| compound | space group | theory | result |
|---|---|---|---|
| Rh2As | Fm-3m | DFT (r2SCAN) | interband ε2 (3 eV) 10; interband ε2 (5 eV) 11 |
| HfNiCu4 | F-43m | DFT (r2SCAN) | interband ε2 (3 eV) 18; interband ε2 (5 eV) 7.0 |
| Sc<sub>2</sub>TiInN | P4/mmm | DFT (r2SCAN) | interband ε2 (0.5 eV) 24; interband ε2 (0.75 eV) 18; interband ε2 (1 eV) 15; interband ε2 (1.25 eV) 15; interband ε2 (1.5 eV) 14; interband ε2 (2 eV) 19 |
| Pd<sub>4</sub>Ag<sub>2</sub>Au<sub>3</sub> | C2/m | DFT (r2SCAN) | interband ε2 (0.5 eV) 33; interband ε2 (0.75 eV) 28; interband ε2 (1 eV) 26; interband ε2 (1.25 eV) 25; interband ε2 (1.5 eV) 22; interband ε2 (2 eV) 17 |
| LaYPdAg | Amm2 | DFT (r2SCAN) | interband ε2 (0.5 eV) 71; interband ε2 (0.75 eV) 48; interband ε2 (1 eV) 31; interband ε2 (1.25 eV) 20; interband ε2 (1.5 eV) 13; interband ε2 (2 eV) 13 |
| Ti<sub>2</sub>TaB<sub>6</sub> | P6/mmm | DFT (r2SCAN) | interband ε2 (0.5 eV) 13; interband ε2 (0.75 eV) 20; interband ε2 (1 eV) 22; interband ε2 (1.25 eV) 20; interband ε2 (1.5 eV) 19; interband ε2 (2 eV) 18 |
| ScS | P6<sub>3</sub>/mmc | DFT (r2SCAN) | interband ε2 (0.5 eV) 65; interband ε2 (0.75 eV) 60; interband ε2 (1 eV) 30; interband ε2 (1.25 eV) 23; interband ε2 (1.5 eV) 20; interband ε2 (2 eV) 7.5 |
| La<sub>4</sub>Bi<sub>2</sub>N<sub>2</sub>S | C2/m | r2SCAN+rVV10 | interband ε2 (3 eV) 10; interband ε2 (5 eV) 7.9 |